Simulation summary

Co₃Cu in Pmmn, No. 59 by SevenNet-l3i5 (machine-learned potential) → E_form 0.09 eV per atom
NbPdZn₂ in P4/mmm, No. 123 by PET-OMat-S (machine-learned potential) → E_form -0.28 eV per atom
Ba₂Pd₄GeSb₃ in P4̄m2, No. 115 by r²SCAN → E_form -0.82 eV per atom
Ti₂CoNi₉ in P4/mmm, No. 123 by r²SCAN → E_form -0.28 eV per atom
Ge₂SnS₂Te in I4/mmm, No. 139 by HSE06 (remark: doubtful: it includes the strain energy of another functional's geometry) → E_form -0.02 eV per atom
Sr₃ScHf₂O₉ in P3̄m1, No. 164 by r²SCAN → E_form -3.41 eV per atom
BeZnTe₂ in Pmc2₁, No. 26 by PBEsol → E_form -0.36 eV per atom
C₂₂H₄₂Si₂ in P1̄, No. 2 by r2SCAN+rVV10 → E_form -0.11 eV per atom
CaSc₂Ni₃ in P4/mmm, No. 123 by PET-OMat-S (machine-learned potential) → E_form -0.35 eV per atom
CeB₁₂H₁₂ in P31c, No. 159 by r²SCAN → E_form -0.32 eV per atom
C₁₁H₉F₃RuS in P1̄, No. 2 by r2SCAN+rVV10 → E_form -0.24 eV per atom
In2Ga3P4As in R3m by PET-OMAD-S (machine-learned potential) → E_form -0.27 eV per atom
Pr3OsI3 in P21/m by r2SCAN+rVV10 → E_form -1.10 eV per atom
K₃La₂PaSe₆ in C2/m, No. 12 by r2SCAN+rVV10 → E_form -1.90 eV per atom
Sc₂TiO₅ in Cmcm, No. 63 by HSE06 → E_form -3.54 eV per atom
Ta₂W₅ in C2/m, No. 12 by SevenNet-0 (machine-learned potential) → E_form -0.23 eV per atom